| formula | symmetry | method | result |
|---|---|---|---|
| Al3Ge2La3Pd | No. 189 | r2SCAN | bare Drude plasma energy 2.65 eV; lowest unscreened intraband plasma energy over electric-field directions 2.53 eV; lowest plasmon frequency 13.64 eV; solar absorptance at zero transmittance 46 %; visible light transmittance of a 10 nm film 19 %; width of the photon-energy range with hyperbolic dispersion 0.00 eV |
| CaGaGeSr | No. 38 | r2SCAN | bare Drude plasma energy 2.38 eV; lowest unscreened intraband plasma energy over electric-field directions 0.99 eV; lowest plasmon frequency 12.17 eV; interband absorption onset energy 0.31 eV; solar absorptance at zero transmittance 56 %; visible light transmittance of a 10 nm film 28 % |
| Ca2NiP | No. 38 | r2SCAN | bare Drude plasma energy 2.61 eV; lowest unscreened intraband plasma energy over electric-field directions 2.14 eV; lowest plasmon frequency 13.10 eV; solar absorptance at zero transmittance 58 %; visible light transmittance of a 10 nm film 39 %; width of the photon-energy range with hyperbolic dispersion 0.00 eV |
| BGe3Hf5 | No. 193 | r2SCAN | bare Drude plasma energy 2.87 eV; lowest unscreened intraband plasma energy over electric-field directions 2.24 eV; lowest plasmon frequency 18.81 eV; solar absorptance at zero transmittance 49 %; visible light transmittance of a 10 nm film 23 %; width of the photon-energy range with hyperbolic dispersion 0.00 eV |
| chromium nitride | No. 187 | r2SCAN | bare Drude plasma energy 2.83 eV; lowest plasmon frequency 12.63 eV; solar absorptance at zero transmittance 51 %; visible light transmittance of a 10 nm film 26 %; mean imaginary part of the interband dielectric function from 800 to 2500 nm 21 |
| AlPt2RhSn2Y3 | No. 38 | r2SCAN | bare Drude plasma energy 3.79 eV; lowest unscreened intraband plasma energy over electric-field directions 2.82 eV; lowest plasmon frequency 14.94 eV; solar absorptance at zero transmittance 50 %; visible light transmittance of a 10 nm film 23 %; width of the photon-energy range with hyperbolic dispersion 0.00 eV |
| Ba2CuGa3Pt4 | No. 115 | r2SCAN | bare Drude plasma energy 4.34 eV; lowest unscreened intraband plasma energy over electric-field directions 2.80 eV; lowest plasmon frequency 11.85 eV; localised surface plasmon Q factor (−ε_1/ε_2) for 633 nm light 0.28; solar absorptance at zero transmittance 39 %; visible light transmittance of a 10 nm film 34 % |
| ScNiRh | Imma | r2SCAN | bare Drude plasma energy 4.05 eV; lowest unscreened intraband plasma energy over electric-field directions 3.81 eV; lowest plasmon frequency 9.73 eV; localised surface plasmon Q factor (−ε_1/ε_2) for 633 nm light 0.21; solar absorptance at zero transmittance 34 %; visible light transmittance of a 10 nm film 16 % |